Simulation summary

| formula | space group | functional | unit cell volume (2 atoms) [Å³] |
|---|---|---|---|
| Ir1 W1 | #123 | DFT (LDA) | 29.09 |